DFT results

Calculations on Y<sub>6</sub>CP<sub>2</sub> [P2<sub>1</sub>/c, monoclinic] with r²SCAN yield a formation energy from the elements of -0.94 eV atom⁻¹.

Experimentally, CuCl (F-43m) has a formation enthalpy of -137.2 kJ/mol. With vdW-DF3-opt2, we obtain for zinc-blende CuCl [F-43m] a formation energy from the elements of -0.53 eV atom⁻¹.

With WC, we obtain for BaPdAgGa intermetallic [R3m, rhombohedral] a formation energy from the elements of -0.49 eV atom⁻¹.

Calculations on CmRhIr [Imma, orthorhombic] with r²SCAN yield a formation energy from the elements of -0.74 eV atom⁻¹.